Computed values

According to DFT-r2SCAN, Sc4CSb2N [P-3m1] has a n(Sc 3d) per atom summed over filled states of 1.8, an occupied Sc 3d band center relative to the Fermi level of -2.71 eV, a n(C 2p) per atom summed over filled states of 3.5, an occupied C 2p band center relative to the Fermi level of -2.36 eV, a n(Sb 5s) per atom summed over filled states of 1.7 and an occupied Sb 5s band center relative to the Fermi level of -9.92 eV.
At the r²SCAN + SOC level, triclinic C₂₂H₃₂N₄O₄ [P1̄, No. 2] shows a hole-band spin splitting of 0.00 meV, a valence-band spin-splitting coefficient α of 0.00 eV Å, a CB spin splitting of 0.00 meV and a conduction-band spin-splitting coefficient α of 0.00 eV Å.
At the DFT-r2SCAN level, orthorhombic GaCu₅La₁₂ [Immm, No. 71] shows a plasma energy ħω_p of 2.05 eV, a Fermi velocity v_F (rms) of 1.91 ×10⁵ m/s, a bulk resistivity × electron mean free path of 24.5 ×10⁻¹⁶ Ω m², a minimum plasma frequency of 1.84 eV, an ω_p,max of 2.38 eV and a ρλ product along the best axis of 19.2 ×10⁻¹⁶ Ω m².
According to r²SCAN+rVV10 with HSE06 band edges, tetragonal CdAs₂(100) covered by hexagonal Cd(0001) (remark: this method failed a lab check: a barrier's change between two metals on one substrate) has an n-type Schottky barrier height of 0.0753 eV and a p-type Schottky barrier height of 0.834 eV.
According to r²SCAN+rVV10, tetragonal AuAg₂SiSe₄ [I4̄2m, No. 121] has an interband ε_2 at 3 eV of 3.9 and an interband ε_2 at 5 eV of 6.9.
At the r²SCAN+D3(BJ) level, monoclinic MgH₄O₂Br₂ [C2/m, No. 12] (at the lattice parameters of MgH₄O₂I₂) shows a computed band gap E_g of 4.7 eV.
According to DFT-r2SCAN, monoclinic TaZnAcO₅ [C2/c, No. 15] has an electron effective mass along the c axis of 0.62 m0, an effective electron mass along a* of 1.4 m0 and a m_e* along b of 3.5 m0.
According to DFT-r2SCAN, tetragonal RbF₂ [I4/mmm, No. 139] ([100] axis strained by +3%, remaining dimensions unchanged) has a mean nearest-neighbour distance of 2.217 angstrom, a minimum distance from Rb to its nearest neighbors of 2.717 angstrom and a maximum first-shell bond length around rubidium of 2.963 angstrom.
According to DFT-r2SCAN, cubic perovskite TaNaO₃ has a CBM effective mass of 0.46 m0.
According to r²SCAN with HSE06 band edges, the O vacancy in monoclinic Nb₂SrO₆ (4e Wyckoff site, (x, y, z) = (0.25, 0.14, 0.37)) (remark: further charges may be stable) has a charge-state transition level (2+/+) referenced to the VBM of 4.08 eV.
At the r²SCAN+U level, triclinic Mo₁₆YO₄₄ [P1, No. 1] shows an elastic tensor component C11 of 72.5 GPa, an elastic tensor component C12 of 0.0 GPa, an elastic tensor component C13 of 20.4 GPa, an elastic tensor component C22 of 72.3 GPa, an elastic tensor component C23 of 21.1 GPa and an elastic tensor component C33 of 102 GPa.
At the DFT-r2SCAN level, tetragonal MgK₄H₆ [P4/mnc, No. 128] shows an in-plane (ab) electron effective mass of 0.55 m0 and an electron effective mass along the c axis of 0.49 m0.